rev-vdW-DF2 run on VMo2TaS8 (space group P3m1) finished: volume of the unit cell = 216.9 Å³, number of formula units Z = 1
PBEsol run on Al3Hf5 (space group I4/mcm, no. 140) finished: volume of the unit cell (32 atoms) = 619.5 Å³
PET-OMat-S (machine-learned potential) run on CGe5Si4Sn2 (space group P3m1, no. 156) finished: volume of the unit cell = 267.3 Å³, number of atoms in the cell = 12
r2SCAN+rVV10 run on CoC (space group P3m1) finished: volume of the unit cell = 226.6 Å³, number of atoms in the cell = 24
r2SCAN run on NbZrGe2O8 (space group P-42m) finished: volume of the unit cell (Z = 1) = 129.2 Å³
PBEsol run on O5Ta2 (space group Cmmm, no. 65) finished: volume of the unit cell = 192.7 Å³, number of formula units Z = 2
r2SCAN run on Zr4FePt (space group I422) finished: volume of the unit cell = 238.2 Å³, number of formula units Z = 2
PBEsol+D3(BJ) run on InPSn (space group F-43m, no. 216) finished: volume of the unit cell = 305.6 Å³, number of atoms in the cell = 12
PBEsol run on CoCu3 (space group R-3m, no. 166) finished: volume of the unit cell (hexagonal axes) = 132.9 Å³, number of formula units Z = 3
r2SCAN+rVV10 run on CeRuSn (space group C2/m, no. 12) finished: volume of the unit cell = 270.1 Å³, number of atoms in the cell = 12
r2SCAN run on InZnZr (space group P6_3/mmc, no. 194) finished: volume of the unit cell = 116.2 Å³, number of formula units Z = 2, volume per atom = 19.37 Å³
r2SCAN+rVV10 run on AgGaMg2Se4 (space group Pmn2_1, no. 31) finished: volume of the unit cell = 405.3 Å³, number of atoms in the cell = 16
OFR2 run on C15 CaNi2 (space group Fd-3m, no. 227) finished: volume of the unit cell (24 atoms) = 355.4 Å³, volume per atom = 14.81 Å³
r2SCAN+rVV10 run on AsCdSbSn (space group R3m, no. 160) finished: volume of the unit cell (hexagonal axes, 12 atoms) = 373.4 Å³, volume per atom = 31.12 Å³
PBEsol run on Na2GeTeO6 (space group R-3) finished: volume of the unit cell (hexagonal axes, 30 atoms) = 317.9 Å³, volume per atom = 10.60 Å³
PET-OMAD-S (machine-learned potential) run on GeNb2Sc2Sn (space group Imma, no. 74) finished: volume of the unit cell (24 atoms) = 476.2 Å³, volume per atom = 19.84 Å³
PET-OMAD-S (machine-learned potential) run on PbGeSi4 (space group Imm2) finished: volume of the unit cell (12 atoms) = 278.2 Å³, volume per atom = 23.18 Å³
r2SCAN run on N3Y2Zr (space group P-3m1, no. 164) finished: volume of the unit cell (6 atoms) = 81.66 Å³, volume per atom = 13.61 Å³
CHGNet 0.3.0 (machine-learned potential) run on W3Ag (space group Cmmm) finished: volume of the unit cell = 132.1 Å³, number of atoms in the cell = 8, volume per atom = 16.52 Å³
rVV10 run on W2S3Se (space group P3m1) finished: volume of the unit cell = 115.5 Å³, number of formula units Z = 1
r2SCANh run on Al15As31Ga16Ge2 (space group R3m, no. 160) finished: volume of the unit cell (hexagonal axes, 192 atoms) = 4366 Å³, volume per atom = 22.74 Å³
revPBE+D3(BJ) run on As2STe2 (space group R3m, no. 160) finished: volume of the unit cell (hexagonal axes, Z = 3) = 352.4 Å³
r2SCAN+rVV10 run on half-Heusler PtSbSc finished: volume of the unit cell (12 atoms) = 253.7 Å³
HSE06 run on Na2TlPO4 (space group I-42m) finished: volume of the unit cell (Z = 2) = 236.2 Å³